DFT results

- GaSiO₃ (space group P-31m): r²SCAN unit cell volume (10 atoms) 114.2 Å³
- Cd2Hg6SeSTe6 (space group R3m): PBEsol conventional cell volume (hexagonal axes, 48 atoms) 1563 Å³, volume per atom 32.57 Å³
- SnSSe (space group P6₃mc): rVV10 unit cell volume 151.2 Å³, number of formula units Z 2
- Sr₂HfTiO₆ (space group Fm-3m): PET-MAD-S 1.6 (machine-learned potential) cell volume 515.6 Å³, number of atoms in the cell 40, volume per atom 12.89 Å³
- InGa₃As₄ (space group Cm): revPBE unit-cell volume 419.8 Å³, number of formula units Z 2
- PbTiF₆ (space group Fm-3m): vdW-DF-cx cell volume (32 atoms) 652.6 Å³
- Mn₃Ta₂O₈ (space group I4₁/a): AM05 unit cell volume 1224 Å³, number of atoms in the cell 104, volume per atom 11.77 Å³
- Ti₂WMoSi₄ (space group Pmm2): MACE-MPA-0 (machine-learned potential) (remark: doubtful: it relaxed to a cell whose proportions differ from the given one's by over 8%) volume of the unit cell 115.3 Å³, number of atoms in the cell 8
- GeSi₄C (space group Cm): PET-MAD-S 1.6 (machine-learned potential) unit cell volume (Z = 2) 200.4 Å³, volume per atom 16.70 Å³
- Cd2SeTe (space group P3m1): PET-OMAD-S (machine-learned potential) unit cell volume 124.6 Å³, number of atoms in the cell 4
- Hf3AsN3 (space group P42/mnm): r²SCAN unit cell volume (Z = 4) 422.8 Å³, volume per atom 15.10 Å³
- K₂In₂IClBr₂ (space group P4mm): r²SCAN volume of the unit cell 262.3 Å³, number of formula units Z 1
- Mg₄ZnSe₅ (space group R3m): r²SCAN cell volume (hexagonal axes, 30 atoms) 766.7 Å³
- Sr₂BiCl₂ (space group I4/mmm): SevenNet-0 (machine-learned potential) cell volume V (10 atoms) 332.2 Å³, volume per atom 33.22 Å³
- Ag₃IrBr₂F₆ (space group C2/m): r²SCAN cell volume (Z = 2) 427.7 Å³
- Ti3InN (space group Pm-3m): r²SCAN cell volume V 73.80 Å³, number of atoms in the cell 5
- Ni₉InSb₂ (space group P4/mmm): r²SCAN unit-cell volume 150.6 Å³, number of formula units Z 1, volume per atom 12.55 Å³
- ZrSiC₂ (space group R3m): PBEsol volume of the unit cell (hexagonal axes) 157.7 Å³, number of formula units Z 3
- Pt₂Co₂GeSi₃ (space group Pm): revPBE unit cell volume 113.5 Å³, number of formula units Z 1
- BaSnTi2O6 (space group Pmm2): PBE volume of the conventional unit cell (Z = 1) 152.0 Å³, volume per atom 15.20 Å³
- Ti₃Ge₂SiN₈ (space group R3m): PBEsol unit cell volume (hexagonal axes, Z = 3) 422.0 Å³
- TaCoRe (space group P3m1): MACE-MPA-0 (machine-learned potential) cell volume V (Z = 1) 44.58 Å³
- MoNi₃ (space group Pmmm): HSE06 cell volume V 46.31 Å³, number of formula units Z 1, volume per atom 11.58 Å³
- KAlHF₃ (space group Pmmm): r2SCAN+rVV10 unit cell volume (6 atoms) 75.36 Å³
- ZrTiN₂ (space group Cmmm): PET-MAD-S 1.6 (machine-learned potential) cell volume V 348.6 Å³, number of formula units Z 8
- NiHgO₄ (space group Amm2): rev-vdW-DF2 cell volume 132.8 Å³, number of formula units Z 2
- Ba₂LaNbO₆ (space group C2/m): r2SCANh unit-cell volume 321.8 Å³, number of atoms in the cell 20, volume per atom 16.09 Å³
- Pb₂HfTiO₆ (space group Pmm2): PBE conventional cell volume 139.3 Å³, number of formula units Z 1
- Fe₂AlB₂ MAB phase: r²SCAN cell volume (Z = 2) 90.60 Å³
- HfZrO4 (space group I41/a): BLYP conventional cell volume (24 atoms) 283.8 Å³
- MoNi6Rh (space group Fmmm): r²SCAN unit cell volume (Z = 4) 366.7 Å³
- La₁₁Se₈S₈ (space group C2): r²SCAN unit cell volume (54 atoms) 1437 Å³